Simulation summary

| crystal | space group | case | functional | remark | result |
|---|---|---|---|---|---|
| Hf4CN2 | C2/m | - | r²SCAN | - | bulk modulus B 220 GPa |
| YMg14Nb | Amm2 | - | r²SCAN | - | average Bader volume per Y atom 21.9 Å^3; average Bader volume per Mg atom 19.4 Å^3; average Bader volume per Nb atom 72.8 Å^3 |
| YMoSe3 | R32 | - | r2SCAN+rVV10 | - | volume 24.9 Å³/atom |
| VFe9Co2Si4 | Cmmm | - | r²SCAN | - | site magnetic moment (max.) 2.85 Bohr magnetons; volume magnetization μ_0M 1.27 T; absolute value of the spin polarization at E_F 40 %; energy of the lowest non-ferromagnetic order relative to the ferromagnetic state 49 meV per magnetic atom |
| Y2Pd3ZnSi4 | P-4m2 | - | r²SCAN | - | R at λ = 450 nm 45 %; R at λ = 550 nm 44 %; R at λ = 633 nm 45 %; R at λ = 650 nm 46 % |
| Tl4ThS4 | C2/m | - | HSE06 | - | calculated smallest valence-to-conduction band separation at the same k-point 2.41 eV; bandgap calculated with spin–orbit coupling (SOC) 1.93 eV; calculated min. direct gap (incl. SOC) 2.19 eV |
| Sn2TiTe2Se4 | C2/m | -2% biaxial strain in the (001) plane | PBEsol+DMFT | - | largest screened d-shell local moment in the paramagnetic phase 0.100 Bohr magnetons; max. instantaneous d moment 1.453 Bohr magnetons; m*/m_band 1.045 |
| C2/m As2Te3(100) covered by P4/mmm TiAl(110) | - | - | r2SCAN+rVV10 | - | shortest distance across the interface 2.43 Å; potential step due to the interface dipole -0.30 eV |
| HfAu2 | P6/mmm | - | HSE06 | - | lowest zone-centre optic mode frequency (negative when imaginary) 51.39 cm-1 |
| CF4 | I-43m | - | HSE06 | - | calculated smallest valence-to-conduction band separation at the same k-point 12.00 eV |
| Y12Co6Ni | Im-3 | - | r2SCAN + SOC | - | orbital magnetic moment of yttrium with spins along the a axis -0.004 Bohr magnetons; orbital magnetic moment of cobalt with spins along the a axis 0.043 Bohr magnetons; orbital magnetic moment of nickel with spins along the a axis 0.034 Bohr magnetons |
| normal spinel Mg2TiO4 | Fd-3m | Al on Ti's site | r2SCAN with HSE06 band edges | further charges may be stable | number of unpaired electrons in the 0 charge state 1; number of unpaired electrons in the -1 charge state 0.00 |
| C6H5O3N | P2_1 | - | r2SCAN+rVV10 | - | conduction-band effective mass along b 1.6 mₑ; electron effective mass along [100] 6.0 mₑ; electron effective mass perpendicular to the ab plane 10 mₑ |
| Zr3AsTe3 | Cm | - | r2SCAN+rVV10 | - | volume 26.2 Å³/atom |
| Zr2CoCuSn2 | I-42d | - | r²SCAN | - | net magnetic moment μ 0.00 Bohr magnetons per atom |
| Cs2K2CdSb2 | R-3m | - | r2SCAN+rVV10 | - | formation energy relative to the convex hull 32 meV atom⁻¹; atomization energy per atom 2.01 eV/atom; theoretical density 3.36 g/cc; DFT+SOC formation energy -0.538 eV/atom |
| NbSn2 | P6_222 | - | r²SCAN | - | ε″ (interband, 3 eV) 18; ε″ (interband, 5 eV) 21 |
| ZnHgTi2O6 | R3 | +1.2% uniaxial strain along [0001] | PET-OMAD-S (machine-learned potential) | - | volume 11.2 Å³/atom |
| Li2W4O8I3Br7 | P-1 | - | r2SCAN+rVV10 | - | calculated smallest valence-to-conduction band separation at the same k-point 0.29 eV |
| LaY4BiO10 | P2_1/c | no spin | r2SCAN+rVV10 | - | volume 14.5 Å³/atom |
| Bi2ScGaO6 | P2_1/c | - | r²SCAN | - | ratio of bulk to shear moduli (K/G) 2.37; v_l 5.70 km/s; transverse speed of sound 2.96 km/s; mean sound speed 3.32 km/s; T_D 427 K; κ_ph,min 1.2 W/m-K |
| ordered Mg0.75Zn0.25O | Pm-3m | hole transport | HSE06 + SOC | - | S (600 K, doping 1e+18 cm⁻³) 744 uV/K; S (600 K, doping 1e+19 cm⁻³) 546 uV/K; S (600 K, doping 1e+20 cm⁻³) 347 uV/K; S (600 K, doping 1e+21 cm⁻³) 150 uV/K |
| Sc3Mg2 | P4/mmm | - | r²SCAN | metallic, and in good metals electrons carry most of the heat | ratio of bulk to shear moduli (K/G) 1.92; v_l 5.90 km/s; transverse speed of sound 3.27 km/s; mean sound speed 3.65 km/s; T_D 378 K; κ_ph,min 0.84 W/m-K |
| InGa2AlSb2As2 | Cm | - | DD-PBE0 | - | calculated lowest direct bandgap 0.526 eV |
| CsCuNiCl6 | C2 | - | r2SCAN+U+rVV10 shifted to the HSE06 gap | - | calculated blueshift of the absorption onset from the bandgap 0.14 eV; direct absorption onset at α = 10 μm⁻¹ 1.27 eV; ideal solar cell efficiency η (thickness L = 0.5 μm, direct absorption) 27.1 % |
| Eu2GaAl | R3m | - | HISS | - | calculated energy band gap 0.00 eV |
| Na2Co(HPO3)2 | P2_12_12_1 | - | r2SCAN+U | - | highest spin moment in any atom-centred sphere 2.64 Bohr magnetons; splitting between spin-up and spin-down bands averaged over the top 1 eV of filled states 0.002 eV; avg. spin splitting (CBM to CBM + 1 eV) 0.00 eV; stabilization energy of the best altermagnetic state over the best competing magnetic state 0.1 meV per magnetic atom |
| sodium disulfate | P-1 | electrons in the conduction band | HSE06 + SOC | - | (PF/τ)_max (300 K) 3.1 ×10¹⁰ W/(m K² s); (PF/τ)_max (600 K) 8.6 ×10¹⁰ W/(m K² s); (PF/τ)_max (900 K) 16 ×10¹⁰ W/(m K² s) |
| C16H20CoO10 | P-1 | - | r2SCAN+rVV10 | - | average on-site plus induced spin moment μ_s per Co 3 Bohr magnetons |
| WPt2Al4 | R-3m | - | optB88-vdW | - | near-Fermi-level density of states (DOS, window half-width ≈ 0.4 eV) 0.605 states/eV per atom |
| La2MgPd4Al3 | P-4m2 | - | r²SCAN | - | n(Al 3p) per atom summed over filled states 2.2; occupied Al 3p band center relative to the Fermi level -2.55 eV |
| C12H23PSe | P-1 | - | r2SCAN+rVV10 shifted to the HSE06 gap | - | long-wavelength index of refraction 1.74; electronic part of the relative permittivity (ε_el) 3.02; n(589 nm) 1.76; optical anisotropy Δn in the long-wavelength limit 0.097; Δn(589 nm) 0.108; constringence 42 |